Calculated properties

At the r2SCAN meta-GGA level, rubidium triborate (P2₁2₁2₁, no. 19) shows a me* of 0.60 m₀.

According to r2SCAN meta-GGA, CsBa2Ni2H11 (I4/mmm) has a me* of 0.37 m₀.

According to r2SCAN meta-GGA, Ga-1212 (Sr₂YCu₂GaO₇) has a me* of 1.00 m₀.

According to r2SCAN meta-GGA, RbLuZnO₃ (Cmcm, no. 63) has a me* of 0.39 m₀.

According to r²SCAN+rVV10, K₂EuGeSe₅ (P2₁/c, no. 14) has a me* of 0.87 m₀.

At the r²SCAN+rVV10 level, LaZnInSe₃ (Cmcm, no. 63) shows a me* of 0.41 m₀.

According to r²SCAN+U, MnCr(PO4)2 (P21/m) has a me* of 3.30 m₀.

At the r²SCAN+U level, cubic double perovskite Sr₂CrSbO₆ shows a me* of 0.59 m₀.

At the DFT (PBEsol) level, Y₄Hf₃Ge₃O₁₈ (Cm, no. 8) (remark: doubtful) shows a me* of 0.67 m₀.

At the rVV10 level, C₆H₃I₃ (P2₁2₁2₁, no. 19) (at 1.5 GPa) (remark: doubtful) shows a me* of 1.81 m₀.

At the r2SCAN meta-GGA level, MgRh₂O₄ (Pnma, no. 62) shows a me* of 1.40 m₀.

At the r2SCAN meta-GGA level, Fr₂TcF₆ (Fm3̄m, no. 225) shows a me* of 32.00 m₀.

According to WC, HfAuIn (F4̄3m, no. 216) has a me* of 0.30 m₀.

According to r2SCAN meta-GGA, ZnSbF₇ (Imma, no. 74) has a me* of 0.74 m₀.

According to r²SCAN+U, UCmO₄ (R3̄m, no. 166) has a me* of 8.30 m₀.

At the r²SCAN+U level, Mn₄O(PO₄)₂ (P2₁/c, no. 14) shows a me* of 0.50 m₀.

According to r2SCAN meta-GGA, rhombohedral LAO has a me* of 0.77 m₀.

According to r²SCAN+U+rVV10, Li2MnI5 (Cm) has a me* of 0.53 m₀.

According to r²SCAN+rVV10, scandium vanadate (P2/c, no. 13) has a me* of 3.24 m₀.

At the DFT (PBEsol) level, Sc₂VPO₈ (I4̄m2, no. 119) shows a me* of 1.55 m₀.

According to r²SCAN+rVV10, GaNpCl₄ (R3̄m, no. 166) has a me* of 16.00 m₀.

According to WC, SrHOF (P6₃mc, no. 186) (+3% shear strain between [1-100] and [11-20]) has a me* of 0.48 m₀.

According to r2SCAN meta-GGA, K₃PrTb₂O₆ (C2/m, no. 12) has a me* of 0.72 m₀.

At the r2SCAN meta-GGA level, Tl₄ZrTe₄ (C2/m, no. 12) (remark: doubtful) shows a me* of 0.49 m₀.